We ran r2SCAN+U on KCuMn2O6 (P-31m, no. 162) and found that its conventional cell volume is 136.8 Å³, its number of atoms in the cell is 10 and its volume per atom is 13.68 Å³.